Calculated properties

Zn3In2O6 (space group R3m) | r²SCAN (remark: without LO-TO splitting) | maximum zone-center phonon frequency (no LO-TO splitting): 714 cm^-1
AgTcO₃ (space group #221) | r2SCAN, from the optical spectrum | intraband plasma energy ħω_p: 3.98 eV
NiSi₃P₄ (space group #121), +2% isotropic strain within the (001) plane | HSE06 | theoretical band-gap energy: 0.82 eV
GeSiO₄ (space group #216), under 1.5 GPa | GW (G0W0 from LDA) | theoretical minimum direct band gap: 7.768 eV
MoCu₂Al (space group #216) | r²SCAN (remark: doubtful) | ΔEf: 0.15 eV atom⁻¹
GeSi3 (space group R3m) | HSE06@PBE | theoretical band-gap energy: 1.05 eV
Sn₃Se₅S (space group #146), nanosheet, 2-layer-thick film | PET-OMAD-S+D3(BJ) (machine-learned potential) | cleavage energy Ecl: 0.61 J m⁻²
VCoSi (space group #216), (110)-oriented surface, 5.7-Å-thick slab | r²SCAN | E_vac − EF: 4.49 eV
Cm₂Ti₂O₇ (space group #227) | r²SCAN | ΔEf: -3.48 eV atom⁻¹
orthorhombic perovskite SrRuO₃, (001)-oriented surface, 11.1-Å-thick slab | PBEsol | surface formation energy: 1.26 J m⁻²
GaBNP (space group #156), -1.5% isotropic strain within the (0001) plane | PBEsol | C13: 58.34 GPa | C33: 463.3 GPa | C44: 85.19 GPa | ΔE vs. the undeformed cell: 7.403 meV atom⁻¹ | mean in-plane stress (negative in compression): -6.724 GPa | ν (Hill average): 0.227
W2NiB2 (space group Immm) | r²SCAN | ΔEf: -0.46 eV atom⁻¹